DFT results

BaIr2P2 (I4/mmm)
functional: DFT-LDA
unit cell volume: 190.3 Å³
number of formula units Z: 2
volume per atom: 19.03 Å³

monoclinic Ni3PtCu (C2/m)
functional: DFT (r2SCAN)
unit cell volume (20 atoms): 237.6 Å³

monoclinic BaSrLaBiO6 (Cm)
functional: DFT (PBEsol)
unit cell volume (Z = 2): 326.3 Å³

triclinic Se4SCl2 (P1)
functional: r²SCAN+rVV10
unit cell volume (7 atoms): 190.3 Å³

monoclinic Na2LaTmTe4 (P2/m)
functional: r²SCAN+rVV10
unit cell volume (Z = 1): 257.9 Å³

tetragonal Ni2Pd3AuZn6 (I4mm)
functional: SevenNet-0 (machine-learned potential)
remark: doubtful: it relaxed to a cell whose proportions differ from the given one's by over 8%
unit cell volume: 336.1 Å³
number of atoms in the cell: 24

monoclinic MgZnS2 (Cm)
functional: hybrid DFT (HSE06)
unit cell volume (16 atoms): 340.9 Å³

MoZr2N3 (P-3m1)
functional: DFT-LDA
unit cell volume: 65.37 Å³
number of formula units Z: 1

α-titanium (P63/mmc)
functional: SevenNet-0 (machine-learned potential)
unit cell volume (2 atoms): 34.82 Å³

tetragonal GaAl3P2As2 (P-4m2)
functional: DFT (PBEsol)
unit cell volume: 172.6 Å³
number of formula units Z: 1

trigonal Pt5SSe4Te5 (P3m1)
functional: rev-vdW-DF2
unit cell volume: 334.3 Å³
number of formula units Z: 1
volume per atom: 22.29 Å³

monoclinic TaGa (P21/m)
functional: rMS-RPBEl
unit cell volume (4 atoms): 64.63 Å³

orthorhombic NiPd4Au2 (Cmmm)
functional: DFT (r2SCAN)
unit cell volume (Z = 2): 214.2 Å³

B20 cobalt monosilicide
functional: r²SCAN0
unit cell volume (Z = 4): 86.56 Å³

cubic Ru2Ge (Fm-3m)
functional: DFT (PBEsol)
unit cell volume: 184.5 Å³
number of atoms in the cell: 12

monoclinic Nb2ZrTiSi4 (Pm)
functional: DFT (PBEsol)
unit cell volume: 123.7 Å³
number of formula units Z: 1